DFT results

V$_3$As$_2$O$_9$ (space group P4bm, no. 100) was studied in r2SCAN+U (remark: the magnetic order is undecided), where its magnetic moment equals 0.07 μB/atom.
Ba2YTaS6 (space group Fm-3m) was studied in r2SCAN+rVV10, where its formation energy equals -2.00 eV/atom.
melt-quenched amorphous Al$_{19.1}$Hf$_{16.7}$Si$_2$Zr$_2$O$_{40.3}$N$_{19.9}$ was studied in r2SCAN+rVV10 (remark: a learned potential made the glass), where its harmonic heat capacity (100 K) equals 0.134 J/(g K), its harmonic heat capacity (150 K) equals 0.212 J/(g K), its harmonic heat capacity (200 K) equals 0.278 J/(g K), its harmonic heat capacity (250 K) equals 0.331 J/(g K), its harmonic heat capacity (300 K) equals 0.372 J/(g K) and its harmonic heat capacity (400 K) equals 0.427 J/(g K).
Within HSE06+SOC, In0.125Ga0.875As/Al0.0625Ga0.9375As0.4375P0.5625 on Al0.0625Ga0.9375As0.4375P0.5625(001) is found to have an electron barrier from the first layer into the second of 0.393 eV, a hole barrier from the first layer into the second of 0.462 eV, a calculated first layer's gap of 1.18 eV and a calculated second layer's gap of 2.03 eV.
Tb$_2$LiRbS$_4$ (space group Cmcm, no. 63) was studied in DFT-r2SCAN, where its field gradient Vzz (Rb) equals -1.87 ×10²¹ V/m², its field gradient's asymmetry (Rb) equals 0.28, its quadrupole coupling size (Rb) equals 6.04 MHz, its highest NQR line (Rb) equals 3.06 MHz, its field gradient Vzz (Li) equals -0.077 ×10²¹ V/m² and its field gradient's asymmetry (Li) equals 0.18.
WFe$_5$Si$_4$ (space group P4/mmm, no. 123) was studied in DFT-PBEsol, where its volume equals 10.7 Å³/atom.
Fe$_2$LuO$_5$ (space group P2$_1$/c, no. 14) was studied in r2SCAN+U, where its formation energy equals -2.27 eV/atom.
ordered InSb$_{0.2}$As$_{0.8}$ (space group I4/mmm, no. 139) was studied in r2SCAN-L, where its formation energy equals -0.09 eV/atom.